According to DFT (r2SCAN), MgCN₂ (magnesium cyanamide) in Pnma has a unit cell volume of 168.1 Å³ and a number of atoms in the cell of 16.